With r²SCAN, we obtain for TiCu$_2$H$_3$ (space group P4/nmm, #129) a unit cell volume of 96.12 Å³ and a number of formula units Z of 2. With PET-OMat-S (machine-learned potential), we obtain for AlPd$_3$ (space group Pm$\bar{3}$m, #221) a unit cell volume (4 atoms) of 59.47 Å³. Calculations on Ge$_2$SeS (space group Pmn2$_1$, #31) with r2SCAN+rVV10 yield a unit cell volume of 179.1 Å³ and a number of formula units Z of 2. With r²SCAN, we obtain for LiMg4RhF12 (space group I41md) a unit cell volume (Z = 4) of 791.3 Å³. Calculations on NiIrGeSi (space group Pmm2, #25) with r²SCAN yield a unit cell volume (4 atoms) of 52.75 Å³ and a volume per atom of 13.19 Å³. Calculations on WCrN (space group P4/nmm, #129) with PBEsol yield a unit cell volume (Z = 2) of 62.76 Å³. With PET-OMat-S (machine-learned potential), we obtain for AgFe2GaTe4 (space group Fmm2) (remark: not the ground state) a unit cell volume (Z = 4) of 961.0 Å³. Calculations on Ag$_2$AuSn (space group P3m1, #156) with PBEsol yield a unit cell volume of 75.41 Å³ and a number of atoms in the cell of 4. With HSE06, we obtain for RbLiBr2 (space group Immm) a unit cell volume of 513.7 Å³ and a number of formula units Z of 4. Calculations on Ag$_{12}$Al$_5$In (space group P$\bar{6}$2m, #189) with r²SCAN yield a unit cell volume of 304.2 Å³, a number of atoms in the cell of 18 and a volume per atom of 16.90 Å³. With r2SCAN+rVV10, we obtain for CoO(OH) (space group Pnma, #62) a unit cell volume of 113.9 Å³ and a number of atoms in the cell of 16. With PBEsol, we obtain for Sr$_2$PtAuZn$_{12}$ (space group I4/mmm, #139) a unit cell volume (32 atoms) of 600.2 Å³. With r2SCAN+rVV10, we obtain for Pr4RuAg (space group F-43m) a unit cell volume of 2682 Å³, a number of formula units Z of 16 and a volume per atom of 27.94 Å³. With r²SCAN, we obtain for SrLaC4 (space group C2/m) a unit cell volume of 214.6 Å³, a number of formula units Z of 2 and a volume per atom of 17.88 Å³. Calculations on shandite-type Pd$_3$Pb$_2$S$_2$ with LDA yield a unit cell volume (hexagonal axes, 21 atoms) of 412.7 Å³. With r2SCAN+U, we obtain for MnFe$_2$Sb$_2$(PO$_4$)$_6$ (space group R$\bar{3}$, #148) a unit cell volume (hexagonal axes, Z = 3) of 1322 Å³. With PET-OMat-S (machine-learned potential), we obtain for MgCdTe$_2$ (space group P3m1, #156) a unit cell volume of 141.7 Å³, a number of formula units Z of 1 and a volume per atom of 35.42 Å³. Calculations on hexagonal AgNiO$_2$ (space group P6$_3$/mmc, #194) with r²SCAN yield a unit cell volume (Z = 2) of 90.48 Å³. Calculations on SnSi4Ge5 (space group Imm2) with r²SCAN yield a unit cell volume of 454.3 Å³ and a number of formula units Z of 2. Calculations on Ga$_4$Al$_3$P$_3$As$_4$ (space group R3m, #160) with PET-MAD-S 1.6 (machine-learned potential) yield a unit cell volume (hexagonal axes) of 914.1 Å³, a number of formula units Z of 3 and a volume per atom of 21.76 Å³. With PBE, we obtain for defect chalcopyrite HgGa$_2$S$_4$ (space group I$\bar{4}$, #82) a unit cell volume (14 atoms) of 334.8 Å³. Calculations on Hf2TiVN (space group P4/mmm) with MS-PBEl yield a unit cell volume (Z = 1) of 79.10 Å³ and a volume per atom of 15.82 Å³. Calculations on Ni$_{12}$O$_{13}$ (space group C2/m, #12) with r2SCAN+U+rVV10 yield a unit cell volume of 461.5 Å³, a number of formula units Z of 2 and a volume per atom of 9.230 Å³. With GAM, we obtain for NbIr$_3$Si$_2$ (space group P4/mmm, #123) a unit cell volume of 82.82 Å³ and a number of atoms in the cell of 6. Calculations on ZnGeCSe (space group R3m, #160) with PBE yield a unit cell volume (hexagonal axes, 12 atoms) of 203.3 Å³. With rVV10, we obtain for ScBr$_2$I (space group C2/m, #12) (remark: doubtful: it relaxed to a cell whose proportions differ from the given one's by over 8%) a unit cell volume (Z = 2) of 245.3 Å³. Calculations on CsLiCdSe$_2$ (space group I$\bar{4}$m2, #119) with PBEsol yield a unit cell volume (Z = 2) of 274.3 Å³ and a volume per atom of 27.43 Å³. With PBE, we obtain for Lu3O4I (space group Cmcm) a unit cell volume (32 atoms) of 507.8 Å³. With r²SCAN, we obtain for Li3Mn8Al5 (space group I4/mmm) a unit cell volume (32 atoms) of 458.2 Å³. With r²SCAN, we obtain for Cs$_4$WS$_5$ (space group P2$_1$3, #198) a unit cell volume (40 atoms) of 1560 Å³. Calculations on Li2MoO4 (space group R-3) with PBE+D3 yield a unit cell volume (hexagonal axes, Z = 18) of 1695 Å³. Calculations on Rb$_2$ZrO$_3$ (space group Cmcm, #63) with r²SCAN yield a unit cell volume of 469.7 Å³ and a number of atoms in the cell of 24.